DFT results

Within AM05, B2AsP (P-4m2) is found to have a cell volume (4 atoms) of 50.13 Å³.